DFT results

formula  space group  system  method  result
orthorhombic Ba₂Sc₂O₅ (barium scandium oxide)  Pnma  evaluated at temperature T = 300 K  r2SCAN  cubic force at classical thermal amplitudes (% of harmonic) 16; 100 × τ_4ph⁻¹/τ_total⁻¹ for heat-carrying modes 9; percentage contribution of tunneling to thermal conductivity 18
orthorhombic ScAlSe₃ (scandium aluminum selenide)  Pnma  evaluated at temperature T = 600 K  r²SCAN+rVV10  cubic force at classical thermal amplitudes (% of harmonic) 25; 100 × τ_4ph⁻¹/τ_total⁻¹ for heat-carrying modes 13; percentage contribution of tunneling to thermal conductivity 4
cubic intermetallic TaFeRuGa  F4̄3m  evaluated at temperature T = 600 K  r2SCAN  cubic force at classical thermal amplitudes (% of harmonic) 14; 100 × τ_4ph⁻¹/τ_total⁻¹ for heat-carrying modes 10; percentage contribution of tunneling to thermal conductivity 1
SrCa2As2  P-3m1  at 600 K  r²SCAN+rVV10  cubic force at classical thermal amplitudes (% of harmonic) 26; 100 × τ_4ph⁻¹/τ_total⁻¹ for heat-carrying modes 15; percentage contribution of tunneling to thermal conductivity 7
Mn(CO3)2  P21/c  at 600 K  r²SCAN+U  cubic force at classical thermal amplitudes (% of harmonic) 18; 100 × τ_4ph⁻¹/τ_total⁻¹ for heat-carrying modes 35; percentage contribution of tunneling to thermal conductivity 14
monoclinic LiPr₂(CN₂)₂F₃  C2/c  evaluated at temperature T = 300 K  r2SCAN  cubic force at classical thermal amplitudes (% of harmonic) 15; percentage contribution of tunneling to thermal conductivity 21
cubic Y₃Cu₃Sb₄ (yttrium copper antimonide)  I4̄3d  evaluated at temperature T = 300 K  r2SCAN  cubic force at classical thermal amplitudes (% of harmonic) 18; 100 × τ_4ph⁻¹/τ_total⁻¹ for heat-carrying modes 6; percentage contribution of tunneling to thermal conductivity 9
Rb2Ni3S4  Fmmm  at 600 K  r2SCAN  cubic force at classical thermal amplitudes (% of harmonic) 29; 100 × τ_4ph⁻¹/τ_total⁻¹ for heat-carrying modes 23; percentage contribution of tunneling to thermal conductivity 9
orthorhombic BaNdGaO₄ (barium neodymium gallium oxide)  P2₁2₁2₁  evaluated at temperature T = 300 K  r2SCAN  cubic force at classical thermal amplitudes (% of harmonic) 16; 100 × τ_4ph⁻¹/τ_total⁻¹ for heat-carrying modes 6; percentage contribution of tunneling to thermal conductivity 16
double perovskite Sr₂EuRuO₆  -  evaluated at temperature T = 600 K  r2SCAN  cubic force at classical thermal amplitudes (% of harmonic) 22; 100 × τ_4ph⁻¹/τ_total⁻¹ for heat-carrying modes 13; percentage contribution of tunneling to thermal conductivity 30
TmCuB5O10  Ibam  at 300 K  r2SCAN  cubic force at classical thermal amplitudes (% of harmonic) 13; 100 × τ_4ph⁻¹/τ_total⁻¹ for heat-carrying modes 12; percentage contribution of tunneling to thermal conductivity 13
BaLaAgTe2Se  Cmcm  at 300 K  r²SCAN+rVV10  cubic force at classical thermal amplitudes (% of harmonic) 21; 100 × τ_4ph⁻¹/τ_total⁻¹ for heat-carrying modes 8; percentage contribution of tunneling to thermal conductivity 6
GaO  P41212  at 300 K  r2SCAN  cubic force at classical thermal amplitudes (% of harmonic) 16; 100 × τ_4ph⁻¹/τ_total⁻¹ for heat-carrying modes 13; percentage contribution of tunneling to thermal conductivity 4
ScTe  P63/mmc  at 300 K  r2SCAN  cubic force at classical thermal amplitudes (% of harmonic) 21; 100 × τ_4ph⁻¹/τ_total⁻¹ for heat-carrying modes 8; percentage contribution of tunneling to thermal conductivity 5
double perovskite Y₂CoMnO₆  -  evaluated at temperature T = 600 K  r²SCAN+U  cubic force at classical thermal amplitudes (% of harmonic) 20; 100 × τ_4ph⁻¹/τ_total⁻¹ for heat-carrying modes 10; percentage contribution of tunneling to thermal conductivity 20
CaSc2Se4  P2/m  at 600 K  r²SCAN+rVV10  cubic force at classical thermal amplitudes (% of harmonic) 25; 100 × τ_4ph⁻¹/τ_total⁻¹ for heat-carrying modes 10; percentage contribution of tunneling to thermal conductivity 9
monoclinic Pb₂PdCl₆ (lead palladium chloride)  P2₁/c  evaluated at temperature T = 300 K  r²SCAN+rVV10  cubic force at classical thermal amplitudes (% of harmonic) 22; 100 × τ_4ph⁻¹/τ_total⁻¹ for heat-carrying modes 15; percentage contribution of tunneling to thermal conductivity 30
PdSO3  P21/m  at 300 K  r²SCAN+rVV10  cubic force at classical thermal amplitudes (% of harmonic) 14
orthorhombic Ba₂MgS₃ (barium magnesium sulfide)  Pnma  evaluated at temperature T = 300 K  r²SCAN+rVV10  cubic force at classical thermal amplitudes (% of harmonic) 19; 100 × τ_4ph⁻¹/τ_total⁻¹ for heat-carrying modes 5; percentage contribution of tunneling to thermal conductivity 6
CaGeF  R-3m  at 600 K  r2SCAN  cubic force at classical thermal amplitudes (% of harmonic) 27; 100 × τ_4ph⁻¹/τ_total⁻¹ for heat-carrying modes 13; percentage contribution of tunneling to thermal conductivity 17
monoclinic SrCaLaSbO₆  Pc  evaluated at temperature T = 600 K  r2SCAN  cubic force at classical thermal amplitudes (% of harmonic) 21; 100 × τ_4ph⁻¹/τ_total⁻¹ for heat-carrying modes 16; percentage contribution of tunneling to thermal conductivity 28
AgGaSiS4  I-4  at 300 K  r2SCAN  cubic force at classical thermal amplitudes (% of harmonic) 18; 100 × τ_4ph⁻¹/τ_total⁻¹ for heat-carrying modes 17; percentage contribution of tunneling to thermal conductivity 4
δ-Pd2Al3  P-3m1  at 300 K  r2SCAN  cubic force at classical thermal amplitudes (% of harmonic) 18; 100 × τ_4ph⁻¹/τ_total⁻¹ for heat-carrying modes 4; percentage contribution of tunneling to thermal conductivity 1
monoclinic ZrMoO₄ (zirconium molybdenum oxide)  C2/m  evaluated at temperature T = 600 K  r²SCAN+U  cubic force at classical thermal amplitudes (% of harmonic) 20; 100 × τ_4ph⁻¹/τ_total⁻¹ for heat-carrying modes 9; percentage contribution of tunneling to thermal conductivity 6
orthorhombic HgZnTe₂ (mercury zinc telluride)  Pna2₁  evaluated at temperature T = 300 K  r²SCAN+rVV10  cubic force at classical thermal amplitudes (% of harmonic) 25; 100 × τ_4ph⁻¹/τ_total⁻¹ for heat-carrying modes 27; percentage contribution of tunneling to thermal conductivity 11
cubic RhAsTe  P2₁3  evaluated at temperature T = 300 K  r2SCAN  cubic force at classical thermal amplitudes (% of harmonic) 12; 100 × τ_4ph⁻¹/τ_total⁻¹ for heat-carrying modes 5; percentage contribution of tunneling to thermal conductivity 1
Sr3TeSe2  P-3m1  at 600 K  r²SCAN+rVV10  cubic force at classical thermal amplitudes (% of harmonic) 28; 100 × τ_4ph⁻¹/τ_total⁻¹ for heat-carrying modes 23; percentage contribution of tunneling to thermal conductivity 5
trigonal CaPdIrO₆ (calcium palladium iridium oxide)  P3̄1c  evaluated at temperature T = 600 K  r2SCAN  cubic force at classical thermal amplitudes (% of harmonic) 20; 100 × τ_4ph⁻¹/τ_total⁻¹ for heat-carrying modes 8; percentage contribution of tunneling to thermal conductivity 6
hexagonal YNb₃S₆ (yttrium niobium sulfide)  P6₃/mcm  evaluated at temperature T = 600 K  r2SCAN  cubic force at classical thermal amplitudes (% of harmonic) 19; 100 × τ_4ph⁻¹/τ_total⁻¹ for heat-carrying modes 7; percentage contribution of tunneling to thermal conductivity 3